When ZrS3 on GeI2 is calculated with r2SCAN+rVV10 with HSE06 band edges (remark: this method failed a lab check: barrier for holes), the valence band offset ΔEv (positive if lower in ZrS3) is 0.372 eV.

When Al vacancy in GaAl3As4 (P-43m) (in the growth that favours it most) is calculated with r2SCAN with HSE06 band edges (remark: further charges may be stable), the defect formation energy ΔHD,q (q = -3, EF = EV) is 6.21 eV.